First-principles data

monoclinic Sm<sub>2</sub>Mn<sub>3</sub>Sb<sub>4</sub>S<sub>12</sub> (C2/m, monoclinic) by LAK → cell volume (Z = 2) 997.5 Å³
Sr (Fm-3m) by vdW-DF3-opt2 → unit cell volume 207.2 Å³, number of atoms in the cell 4, volume per atom 51.80 Å³
rock salt zirconium nitride by PBE → unit cell volume (8 atoms) 97.05 Å³, volume per atom 12.13 Å³
tetragonal Pb<sub>4</sub>SSe<sub>2</sub>Te (P4/mmm, tetragonal) by PET-MAD-S 1.6 (machine-learned potential) → unit-cell volume 242.8 Å³, number of atoms in the cell 8